[r2SCAN meta-GGA] Y12MgCo6 in Im-3, no. 204: electrons outside the atoms per formula unit = 1.28
[r2SCAN meta-GGA] Ba6Sr3Pt in Cmcm: electrons outside the atoms per formula unit = 0.03